We ran r²SCAN on Ni3Pt2Cu in C2/m and found that its energy above hull (E_hull) is 45 meV per atom, its E_coh is 4.95 eV atom⁻¹, its density of states at the Fermi energy is 0.99 per eV per atom, its unrenormalized Sommerfeld coefficient γ0 is 14.04 mJ/(mol K²), its volumetric mass density is 13.97 g/cm^3 and its formation energy with SOC is -0.072 eV atom⁻¹.

When Sr2C3 in Fdd2 is calculated with r²SCAN, the S_vib at 50 K is 13.0 J/(mol K), the S_vib at 100 K is 40.0 J/(mol K), the S_vib at 200 K is 87.5 J/(mol K), the S_vib at 298 K is 122.0 J/(mol K), the S_vib at 600 K is 194.0 J/(mol K) and the S_vib at 1000 K is 252.5 J/(mol K).